First-principles data

MnPd4 (I4/m) by PBEsol (remark: not the ground state) -> unit cell volume (10 atoms) 144.5 Å³, volume per atom 14.45 Å³
TiZrN2 (P-6m2) by LAK -> unit cell volume 44.43 Å³, number of atoms in the cell 4
HfTi3MoC5 (R3m) by PET-OMat-S (machine-learned potential) -> unit cell volume (hexagonal axes) 320.1 Å³, number of atoms in the cell 30
Cr4FeIr4 (Imm2) by r2SCAN (remark: doubtful: two programs disagree under PBEsol) -> unit cell volume (Z = 2) 227.0 Å³
PON (Ima2) by r2SCAN -> unit cell volume (Z = 4) 159.7 Å³
Ag5InTe6 (C2/m) by r²SCAN+rVV10 -> unit cell volume 607.9 Å³, number of formula units Z 2
Ca3BAsO3 (P63/mmc) by r2SCAN -> unit cell volume (16 atoms) 269.9 Å³
W2PtNi (Pmm2) by r2SCAN -> unit cell volume 57.13 Å³, number of atoms in the cell 4, volume per atom 14.28 Å³
In4GaP5 (Imm2) by PBEsol -> unit cell volume 484.9 Å³, number of formula units Z 2, volume per atom 24.25 Å³
HZO (P21/c) by r2SCAN -> unit cell volume (24 atoms) 268.1 Å³
ZnAlAsS (Cm) by LDA -> unit cell volume 163.4 Å³, number of formula units Z 2
Ta3AgSi (P4/nmm) by r2SCAN -> unit cell volume (Z = 2) 167.9 Å³